DFT results

* PtInGa₂ in Cmcm: DFT-r2SCAN energy above hull 44 meV/atom, cohesive energy 3.87 eV/atom, states at Fermi level 0.25 per eV per atom, unenhanced Sommerfeld coefficient 2.36 mJ/(mol K²), density 10.33 g/cm³, formation energy with spin-orbit coupling -0.421 eV/atom
* BaMgPdSn₂ in P4/nmm: DFT-r2SCAN energy above hull 25 meV/atom, cohesive energy 3.55 eV/atom, states at Fermi level 0.42 per eV per atom, unenhanced Sommerfeld coefficient 4.95 mJ/(mol K²), density 6.29 g/cm³, formation energy with spin-orbit coupling -0.679 eV/atom
* ordered BaMg₀.₅Zn₃.₅ in P4̄m2: DFT-r2SCAN energy above hull 62 meV/atom, cohesive energy 1.78 eV/atom, states at Fermi level 0.77 per eV per atom, unenhanced Sommerfeld coefficient 9.05 mJ/(mol K²), density 5.49 g/cm³
* Y7GeS5 in Cmcm: DFT-r2SCAN energy above hull 20 meV/atom, cohesive energy 5.59 eV/atom, states at Fermi level 0.48 per eV per atom, unenhanced Sommerfeld coefficient 14.7 mJ/(mol K²), density 4.86 g/cm³
* Mg₃Rh₂Ga₉ in Immm: DFT-r2SCAN energy above hull 43 meV/atom, cohesive energy 3.29 eV/atom, states at Fermi level 0.27 per eV per atom, unenhanced Sommerfeld coefficient 8.8 mJ/(mol K²), density 6.47 g/cm³
* Ni3As2Se2 in C2/m: DFT-r2SCAN energy above hull 47 meV/atom, cohesive energy 3.82 eV/atom, states at Fermi level 0.56 per eV per atom, unenhanced Sommerfeld coefficient 9.24 mJ/(mol K²), density 7.24 g/cm³
* MgZrNi₄ in F4̄3m: DFT-r2SCAN energy above hull 0.0 meV/atom, cohesive energy 4.72 eV/atom, states at Fermi level 0.49 per eV per atom, unenhanced Sommerfeld coefficient 6.90 mJ/(mol K²), density 7.39 g/cm³
* Cu₃Se₂F₂ in P2₁/c: DFT-r2SCAN energy above hull 115 meV/atom, cohesive energy 3.43 eV/atom, states at Fermi level 0.14 per eV per atom, unenhanced Sommerfeld coefficient 2.24 mJ/(mol K²), density 5.38 g/cm³